{"formula": "SrCa₃Al₃Si₅ (strontium calcium aluminum silicide)", "sg": "P3m1, No. 156", "xc": "r²SCAN, harmonic, at constant volume", "r2SCAN harmonic phonon heat capacity at 298 K [J/(mol K)]": 269}
{"formula": "YMg2Ag4Zn", "sg": "R-3m", "xc": "r2SCAN", "E_above_hull [meV atom⁻¹]": 105, "atomization energy per atom [eV/atom]": 2.73, "DOS at the Fermi level [per eV per atom]": 0.43, "unrenormalized Sommerfeld coefficient γ0 [mJ/(mol K²)]": 8.16, "mass density [g/cc]": 6.82}
{"formula": "intermetallic Ag₂Sn₂Bi", "sg": "P4/mbm, No. 127", "xc": "r2SCAN", "E_above_hull [meV atom⁻¹]": 199, "atomization energy per atom [eV/atom]": 2.71, "DOS at the Fermi level [per eV per atom]": 0.47, "unrenormalized Sommerfeld coefficient γ0 [mJ/(mol K²)]": 5.50, "mass density [g/cc]": 9.16, "formation energy per atom including spin-orbit coupling [eV/atom]": 0.206}
{"formula": "Ru2AgNi3", "sg": "Pm", "xc": "PBEsol+DMFT", "linear specific heat coefficient γ [mJ/(mol K²)]": 42.636}
{"formula": "Sc5C2Br9", "sg": "P-1", "xc": "r²SCAN, harmonic, at constant volume", "r2SCAN harmonic phonon heat capacity at 298 K [J/(mol K)]": 358}
{"formula": "MgZn4O5", "sg": "C2/m", "case": "element: O", "xc": "harmonic phonons in HSE06 (as a correction to r²SCAN's)", "high-to-low edge ratio of the lowest-lying vibrational band gap with the HSE06 hybrid functional (1 for a gapless spectrum)": 1, "E_ZPE from HSE06 phonons [meV atom⁻¹]": 55.2, "vibrational entropy at 298 K (HSE06) [J/(mol K)]": 213, "CV (298 K, harmonic, HSE06) [J/(mol K)]": 207, "average vibrational frequency of oxygen atoms with the HSE06 hybrid functional [cm-1]": 386, "HSE06 mean force constant of O [N/m]": 152}
{"formula": "intermetallic RhPt₃", "sg": "P4/mmm, No. 123", "xc": "r2SCAN", "E_above_hull [meV atom⁻¹]": 0.0, "atomization energy per atom [eV/atom]": 5.65, "DOS at the Fermi level [per eV per atom]": 1.19, "unrenormalized Sommerfeld coefficient γ0 [mJ/(mol K²)]": 11.24, "mass density [g/cc]": 19.05, "formation energy per atom including spin-orbit coupling [eV/atom]": -0.025}
{"formula": "BaY(BO3)2", "sg": "R-3", "xc": "r2SCAN", "E_above_hull [meV atom⁻¹]": 107, "atomization energy per atom [eV/atom]": 6.49, "DOS at the Fermi level [per eV per atom]": 0.56, "unrenormalized Sommerfeld coefficient γ0 [mJ/(mol K²)]": 13.2, "mass density [g/cc]": 3.98}
{"formula": "LuScV₂Ge₂ (lutetium scandium vanadium germanide)", "sg": "I4mm, No. 107", "case": "double counting: fixed, bands: pbesol, kelvin: 600", "xc": "PBEsol+DMFT at 600 K with a fixed double counting", "magnetic-ion contribution to the states at the poorer edge of the DMFT gap (0 if there is no gap or a wide band sets it) [%]": 0.00, "electronic heat capacity coefficient by DMFT [mJ/(mol K²)]": 31.2}
{"formula": "Y₂Ni₄Ga₃Si (yttrium nickel gallium silicide)", "sg": "P4̄m2, No. 115", "xc": "r2SCAN", "E_above_hull [meV atom⁻¹]": 48, "atomization energy per atom [eV/atom]": 4.65, "DOS at the Fermi level [per eV per atom]": 0.51, "unrenormalized Sommerfeld coefficient γ0 [mJ/(mol K²)]": 12.0, "mass density [g/cc]": 6.88}
{"formula": "double perovskite Sr₂InReO₆", "xc": "r2SCAN", "CV,m at 50 K [J/(mol K)]": 42, "CV,m at 100 K [J/(mol K)]": 103, "CV,m at 200 K [J/(mol K)]": 173, "CV,m at 298 K [J/(mol K)]": 206, "CV,m at 600 K [J/(mol K)]": 236, "CV,m at 1000 K [J/(mol K)]": 244}
{"formula": "Rb₃MnSc₃Te₈ (rubidium manganese scandium telluride)", "sg": "R3̄m, No. 166", "xc": "r²SCAN+rVV10", "E_above_hull [meV atom⁻¹]": 52, "atomization energy per atom [eV/atom]": 3.79, "DOS at the Fermi level [per eV per atom]": 0.24, "unrenormalized Sommerfeld coefficient γ0 [mJ/(mol K²)]": 8.5, "mass density [g/cc]": 4.70, "formation energy per atom including spin-orbit coupling [eV/atom]": -1.210}
{"formula": "Ta3V8Sn", "sg": "P3m1", "xc": "r2SCAN", "E_above_hull [meV atom⁻¹]": 77, "atomization energy per atom [eV/atom]": 5.44, "DOS at the Fermi level [per eV per atom]": 0.87, "unrenormalized Sommerfeld coefficient γ0 [mJ/(mol K²)]": 24.6, "mass density [g/cc]": 9.81, "formation energy per atom including spin-orbit coupling [eV/atom]": -0.069}
{"formula": "A15 V₃Au", "xc": "PBEsol+DMFT", "linear specific heat coefficient γ [mJ/(mol K²)]": 38.256}
{"formula": "CuMnGeS₄", "sg": "Imma, No. 74", "xc": "r2SCAN", "vib. entropy (50 K) [J/(mol K)]": 15.4, "vib. entropy (100 K) [J/(mol K)]": 58.1, "vib. entropy (200 K) [J/(mol K)]": 140.7, "vib. entropy (298 K) [J/(mol K)]": 200.9, "vib. entropy (600 K) [J/(mol K)]": 317.1, "vib. entropy (1000 K) [J/(mol K)]": 404.6}
{"formula": "CsSH", "sg": "I4/m, No. 87", "xc": "r²SCAN+rVV10", "vib. entropy (50 K) [J/(mol K)]": 21.6, "vib. entropy (100 K) [J/(mol K)]": 47.7, "vib. entropy (200 K) [J/(mol K)]": 81.6, "vib. entropy (298 K) [J/(mol K)]": 104.4, "vib. entropy (600 K) [J/(mol K)]": 148.2, "vib. entropy (1000 K) [J/(mol K)]": 182.4}
{"formula": "ordered Mg₀.₂₅Hg₀.₇₅Te", "sg": "P4̄3m, No. 215", "xc": "r2SCAN", "average Grüneisen parameter at 300 K": 0.640, "heat capacity at 300 K under constant pressure [J/(mol K)]": 48.70, "entropy S at T = 298.15 K [J/(mol K)]": 100.28}
{"formula": "intermetallic Mg₄Pd₂Ga₅", "sg": "P2/m, No. 10", "xc": "r2SCAN", "E_above_hull [meV atom⁻¹]": 72, "atomization energy per atom [eV/atom]": 2.99, "DOS at the Fermi level [per eV per atom]": 0.32, "unrenormalized Sommerfeld coefficient γ0 [mJ/(mol K²)]": 8.4, "mass density [g/cc]": 5.69}
{"formula": "C15b CaMgNi₄", "xc": "r2SCAN", "E_above_hull [meV atom⁻¹]": 7, "atomization energy per atom [eV/atom]": 3.87, "DOS at the Fermi level [per eV per atom]": 0.71, "unrenormalized Sommerfeld coefficient γ0 [mJ/(mol K²)]": 10.08, "mass density [g/cc]": 5.93}
{"formula": "intermetallic MgCo₃Al₂", "case": "(110) film, about 8 Å thick", "xc": "PBEsol+DMFT", "linear specific heat coefficient γ [mJ/(mol K²)]": 41.370}
{"formula": "Ti₁₀Sn₃Sb₃ (titanium tin antimonide)", "sg": "P6̄2m, No. 189", "xc": "r2SCAN", "E_above_hull [meV atom⁻¹]": 18, "atomization energy per atom [eV/atom]": 4.49, "DOS at the Fermi level [per eV per atom]": 0.53, "unrenormalized Sommerfeld coefficient γ0 [mJ/(mol K²)]": 19.8, "mass density [g/cc]": 6.59, "formation energy per atom including spin-orbit coupling [eV/atom]": -0.472}
{"formula": "Hf₂TiZnN (hafnium titanium zinc nitride)", "sg": "P4/mmm, No. 123", "xc": "r2SCAN", "E_above_hull [meV atom⁻¹]": 102, "atomization energy per atom [eV/atom]": 5.62, "DOS at the Fermi level [per eV per atom]": 0.47, "unrenormalized Sommerfeld coefficient γ0 [mJ/(mol K²)]": 5.55, "mass density [g/cc]": 10.25, "formation energy per atom including spin-orbit coupling [eV/atom]": -0.885}
{"formula": "ZnMnGa₄Se₈ (zinc manganese gallium selenide)", "sg": "C2, No. 5", "xc": "r²SCAN+rVV10", "vib. entropy (50 K) [J/(mol K)]": 67, "vib. entropy (100 K) [J/(mol K)]": 183, "vib. entropy (200 K) [J/(mol K)]": 372, "vib. entropy (298 K) [J/(mol K)]": 500, "vib. entropy (600 K) [J/(mol K)]": 736, "vib. entropy (1000 K) [J/(mol K)]": 913}
{"formula": "CaPd₄B (calcium palladium boride)", "sg": "Pnma, No. 62", "xc": "r2SCAN", "E_above_hull [meV atom⁻¹]": 31, "atomization energy per atom [eV/atom]": 4.67, "DOS at the Fermi level [per eV per atom]": 0.29, "unrenormalized Sommerfeld coefficient γ0 [mJ/(mol K²)]": 4.08, "mass density [g/cc]": 8.22}